We ran Boltzmann equation in r2SCAN+U on orthorhombic VCrO4 (remark: without scattering by spins) and found that its ratio of κph along the most conductive direction to that along the least conductive (300 K, Boltzmann equation, r²SCAN+U) is 1.11, its r2SCAN+U BTE phonon thermal conductivity κph in the direction of poorest heat conduction at 300 K is 26.47 W/(m K) and its r2SCAN+U BTE lattice thermal conductivity κ_lat at 300 K, averaged over x, y and z is 28.27 W/(m K).
We ran Boltzmann equation in r2SCAN+U on Mn2Co2CaO8 (space group Imm2) (remark: without scattering by spins) and found that its ratio of κph along the most conductive direction to that along the least conductive (300 K, Boltzmann equation, r²SCAN+U) is 1.28, its r2SCAN+U BTE phonon thermal conductivity κph in the direction of poorest heat conduction at 300 K is 9.83 W/(m K), its r2SCAN+U BTE lattice thermal conductivity κ_lat at 300 K, averaged over x, y and z is 10.84 W/(m K) and its mean phonon thermal conductivity κph at 300 K and 20 nm grain size calculated using r2SCAN with a Hubbard U correction is 4.32 W/(m K).